DFT results

- Cr₂Ni₆Pd [C2/m]: DFT (r2SCAN) C44 134 GPa, C55 83.5 GPa, C66 127 GPa, C15 32.7 GPa, C25 2.8 GPa, C35 -34.2 GPa
- KZn(BH₄)₃ [R3]: r2SCAN + spin-orbit coupling spin splitting of the valence band 3 meV, conduction-band spin splitting 0.00 meV
- rock-salt CdS, Cd_S defect: hybrid DFT (HSE06) (+2/+1) level relative to the valence band maximum 1.22 eV, (+2/+1) level's depth below the conduction band minimum 0.01 eV, (+1/0) level relative to the valence band maximum 1.24 eV, (+1/0) level's depth below the conduction band minimum 0.00 eV
- Mg₂Sn₂AsP₃ [C2]: r2SCAN+rVV10 energy above the hull (EAH) 2 meV atom⁻¹, cohesion energy 3.44 eV atom⁻¹, crystal density 3.71 g/cm3, formation energy per atom including spin-orbit coupling -0.401 eV atom⁻¹
- Ag7NbS6 [P1]: hybrid DFT (HSE06) theoretical energy gap 1.53 eV
- C₁₄H₂₈N₂O₄ [P1̄]: r2SCAN+rVV10 mean Bader effective charge QB of C 0.28 e, mean Bader effective charge QB of H 0.13 e, mean Bader effective charge QB of O -1.28 e, mean Bader effective charge QB of N -1.20 e
- Sc₂PtCu [P4/mmm]: DFT (r2SCAN) C_abs/V of a small sphere in water (400–700 nm) 29 μm²/μm³, C_abs/V of a small sphere in water (700–1350 nm) 7.2 μm²/μm³
- RbCeAuSe₃ [Cmcm]: r2SCAN+rVV10 zz component of the Rb electric-field-gradient tensor in its principal axis system 1.52 ×10²¹ V/m², η of the EFG at Rb 0.75, magnitude of CQ(Rb) 4.90 MHz, Rb NQR frequency ν_NQR (highest line) 2.66 MHz
- interface between MgPd and diamond(111): DFT (r2SCAN) specific interfacial energy 3.60 J/m2
- C₁₀H₁₀N₂S₆Zn [C2/c], V_Zn defect: hybrid DFT (HSE06) (remark: further charges may be stable) (0/-2) level relative to the valence band maximum 3.10 eV, (0/-2) level's depth below the conduction band minimum 0.20 eV
- BiAlTeO₆ [P3̄1c], free holes: HSE06 + spin-orbit coupling (PF/τ)_max (300 K, abs(S) ≥ 100 μV/K) 6.5 ×10¹⁰ W/(m K² s), (PF/τ)_max (600 K, abs(S) ≥ 100 μV/K) 31 ×10¹⁰ W/(m K² s)
- K₂CuCl₃F [Amm2]: r2SCAN+rVV10 electron effective mass along b 2.7 m_e, electron effective mass along the c axis 12 m_e
- double perovskite LiNd₂OsO₆, Os-189 Moessbauer spectrometry: DFT (r2SCAN) Os Mössbauer isomer shift with respect to the ¹⁸⁹Ir source -0.22 mm/s
- Ba2Bi2O5 [P21/c], Ba migration by the vacancy mechanism, charge: 2, path: the easiest: HSE06 on a learned potential's paths diffusion energy barrier 1.02 eV
- Na₂CdSSe [Cm]: DFT (PBEsol) theoretical energy gap 0.87 eV
- Cmce LaOS(111)/I4̄2d copper indium telluride (001): r2SCAN+rVV10 ideal work of separation (W_sep) 0.39 J/m2, shortest interatomic distance across the interface 2.57 Å, interface dipole barrier -1.85 eV